First-principles data

At the r²SCAN with HSE06 band edges level, a Li_Ca center in Ca2ZrTiSi2O10 (P-1) (growth conditions giving the lowest defect formation energy) (remark: further charges may be stable) shows an E_form (EF at midgap) of 0.85 eV.
According to r²SCAN with HSE06 band edges, a N_O center in Cd4OS3 (Pmn21) (growth conditions giving the lowest defect formation energy) has an E_form (EF at midgap) of 3.09 eV.
At the r²SCAN+rVV10 with HSE06 band edges level, a Mg_La center in La3CuGeSe7 (P63) (growth conditions giving the lowest defect formation energy) (remark: further charges may be stable) shows an E_form (EF at midgap) of 0.75 eV.
At the r²SCAN+rVV10 with HSE06 band edges level, a Zr_La center in KLaS2 (R-3m) (growth conditions giving the lowest defect formation energy) (remark: further charges may be stable) shows an E_form (EF at midgap) of -0.46 eV.
According to r²SCAN with HSE06 band edges, N on O's site in Ba2(BO3)Br (P-3m1) (in the growth that favours it most) has an E_form (EF at midgap) of 1.82 eV.
According to r²SCAN with HSE06 band edges, a v_Se center in YSc3Se6 (P21/m) (site 2e, (x, y, z) = (0.45, 0.25, 0.11), μ limit with the lowest defect E_form) (remark: further charges may be stable) has an E_form (EF at midgap) of 0.31 eV.
According to r²SCAN with HSE06 band edges, a v_Sc center in Cu2ScInO4 (P-3m1) (growth conditions giving the lowest defect formation energy) (remark: further charges may be stable) has an E_form (EF at midgap) of 3.96 eV.
At the r²SCAN+rVV10 with HSE06 band edges level, N on S's site in PtP2S6 (C2) (site 4c at 0.24 -0.0 0.76, in the growth that favours it most) (remark: further charges may be stable) shows an E_form (EF at midgap) of 3.40 eV.
At the r²SCAN with HSE06 band edges level, an Ag_Ba center in Ba2LaAg5S6 (C2/m) (growth conditions giving the lowest defect formation energy) shows an E_form (EF at midgap) of 0.38 eV.
According to r²SCAN+rVV10 with HSE06 band edges, a Zn_Cu center in Cu2MgSnTe4 (I-4) (2a site (0, 0, 0), most favorable growth conditions for the defect) has an E_form (EF at midgap) of 0.30 eV.
At the r²SCAN+rVV10 with HSE06 band edges level, a La_i center in La4N2Se3 (C2/c) (growth conditions giving the lowest defect formation energy) (remark: further charges may be stable) shows an E_form (EF at midgap) of 0.87 eV.
According to r²SCAN+rVV10 with HSE06 band edges, Sr vacancy in Sr2ZnSbP (P21/m) (site 2e at 0.19 0.25 0.4, in the growth that favours it most) (remark: further charges may be stable) has an E_form (EF at midgap) of 2.23 eV.
According to r²SCAN+rVV10 with HSE06 band edges, Li on Mg's site in MgZnSe2 (R3m) (in the growth that favours it most) (remark: further charges may be stable) has an E_form (EF at midgap) of 0.23 eV.
At the r²SCAN with HSE06 band edges level, Sb on Ge's site in Ge2ON2 (Cmc21) (in equilibrium with the phases into which the crystal would decompose) shows an E_form (EF at midgap) of 2.24 eV.
At the r²SCAN with HSE06 band edges level, a v_P center in CdGa4P4S (R3m) (3a site (0, 0, 0.05), most favorable growth conditions for the defect) (remark: further charges may be stable) shows an E_form (EF at midgap) of 2.33 eV.
According to r²SCAN+rVV10 with HSE06 band edges, a Li_Zn center in Cd2ZnTe2Se (Cmc21) (growth conditions giving the lowest defect formation energy) has an E_form (EF at midgap) of 0.07 eV.